Crystal	Space group	Theory	Result
AgC$_{3}$O$_{2}$N$_{4}$H$_{3}$	P$\bar{1}$	r2SCAN+rVV10 and r2SCAN	α$_{e}$ 6.88; mean LO phonon frequency ω$_{LO}$ 21 meV
Sr$_{3}$SiO$_{5}$	P4/ncc	r2SCAN	α$_{e}$ 2.46; electron polaron binding energy 139 meV; polaron-renormalized electron effective mass 0.69 m_e; mean LO phonon frequency ω$_{LO}$ 55 meV
SiO$_{2}$	I$\bar{4}$3m	r2SCAN	α$_{e}$ 1.95; electron polaron binding energy 208 meV; polaron-renormalized electron effective mass 0.91 m_e; hole–LO-phonon Fröhlich coupling α$_{h}$ 6.31; mean LO phonon frequency ω$_{LO}$ 104 meV
alpha-KAlH$_{4}$	-	r2SCAN	α$_{e}$ 4.23; electron polaron binding energy 205 meV; polaron-renormalized electron effective mass 2.2 m_e; mean LO phonon frequency ω$_{LO}$ 45 meV
Zn$_{3}$Mo$_{2}$O$_{9}$	P2$_{1}$/m	r2SCAN	α$_{e}$ 6.25; hole–LO-phonon Fröhlich coupling α$_{h}$ 4.79; hole polaron stabilization energy 255 meV; mean LO phonon frequency ω$_{LO}$ 49 meV
Ba$_{2}$HoInSe$_{5}$	Cmc2$_{1}$	r2SCAN+rVV10 and r2SCAN	α$_{e}$ 1.14; electron polaron binding energy 25 meV; polaron-renormalized electron effective mass 0.30 m_e; hole–LO-phonon Fröhlich coupling α$_{h}$ 2.09; hole polaron stabilization energy 46 meV; m$_{pol}$ (holes) 1.3 m_e
Ba$_{6}$AsP$_{3}$	R3	r2SCAN+rVV10 and r2SCAN	α$_{e}$ 0.939; electron polaron binding energy 25 meV; polaron-renormalized electron effective mass 0.34 m_e; mean LO phonon frequency ω$_{LO}$ 26 meV
AlSiTe$_{3}$	P$\bar{3}$1m	r2SCAN+rVV10 and r2SCAN	α$_{e}$ 0.375; electron polaron binding energy 12 meV; polaron-renormalized electron effective mass 0.41 m_e; mean LO phonon frequency ω$_{LO}$ 31 meV